CsLaSeTe [Pmm2, #25] was studied in PET-MAD-S 1.6 (machine-learned potential), where its unit cell volume (Z = 1) equals 210.6 Å³ and its volume per atom equals 52.64 Å³.
Within r2SCAN meta-GGA, MgTa4H6 [P-1, #2] is found to have a unit cell volume (Z = 1) of 105.1 Å³.